DFT results

Calculations on thortveitite-type In₂Si₂O₇ with r2SCAN with HSE06 band edges yield a p-type pinning energy E_pin(p) − E_VBM of 1.49 eV and an n-type pinning energy below the conduction band minimum of -0.72 eV.
Calculations on rhombohedral DyOF with r2SCAN with HSE06 band edges yield a p-type pinning energy E_pin(p) − E_VBM of 1.74 eV and an n-type pinning energy below the conduction band minimum of 1.01 eV.
With r2SCAN with HSE06 band edges, we obtain for double perovskite WMgBa₂O₆ (remark: only lower bounds) a p-type pinning energy E_pin(p) − E_VBM of 1.23 eV and an n-type pinning energy below the conduction band minimum of -0.14 eV.
Calculations on Au(SeO3)Cl (P-1) with r2SCAN+rVV10 with HSE06 band edges yield a p-type pinning energy E_pin(p) − E_VBM of 1.10 eV and an n-type pinning energy below the conduction band minimum of -0.67 eV.
Calculations on Li5La5Si4N12 (P-4b2) with r2SCAN with HSE06 band edges yield a p-type pinning energy E_pin(p) − E_VBM of 1.06 eV and an n-type pinning energy below the conduction band minimum of 0.23 eV.